Crystal	Space group	System	Functional	Misfit strain for the best simple lattice match to MgO(001) [%]	ε_misfit on MgO(001) (best match with symmetry retained) [%]	Misfit strain for the best simple symmetry-preserving match to MgO(001) [%]	MCIA on MgO(001) (mismatch ≤ 2%) [Å²]
Ra2SrMoO6	I4/m, no. 87	substrate: MgO(001)	r2SCAN	2.8	2.8	2.8	150